DFT results

[r2SCAN+rVV10] Sr₆Sn₂NSe (space group Fm-3m, #225): cell volume V (Z = 4) = 1310 Å³
[DFT (PBEsol)] AgGeSiP₃ (space group Cm, #8): unit cell volume (12 atoms) = 238.1 Å³, volume per atom = 19.84 Å³
[DFT (PBEsol)] VCo (space group Pm-3m, #221): conventional cell volume = 23.31 Å³, number of atoms in the cell = 2
[hybrid DFT (HSE06)] LaRhGa₄Si₂ (space group P4/mmm, #123): unit cell volume (8 atoms) = 146.2 Å³
[DFT (PBEsol)] Lu₄SnC₂Bi (space group P-6m2, #187): unit cell volume (Z = 1) = 161.1 Å³
[DFT (PBEsol)] Hf₆PbAs₂ (space group P3, #143): unit-cell volume = 358.1 Å³, number of atoms in the cell = 18, volume per atom = 19.89 Å³
[DFT (r2SCAN)] CaIn₂Ga₄ (space group Cmcm, #63): unit cell volume = 624.7 Å³, number of formula units Z = 4, volume per atom = 22.31 Å³
[DFT (r2SCAN)] ScPt₃Al₂ (space group P4/mmm, #123): conventional cell volume = 92.55 Å³, number of formula units Z = 1
[DFT (r2SCAN)] RbBa₃As₂H (space group Imm2, #44): cell volume (Z = 2) = 459.1 Å³, volume per atom = 32.79 Å³
[PET-OMAD-S (machine-learned potential)] alpha-NaH2N (space group Fddd): cell volume V = 729.9 Å³, number of formula units Z = 16
[DFT (r2SCAN)] Cs₂KLaP₂ (space group Ibam, #72): unit cell volume = 947.5 Å³, number of atoms in the cell = 24
[DFT (PBEsol)] WRu₂Ga (space group P4/mmm, #123): unit-cell volume (4 atoms) = 55.62 Å³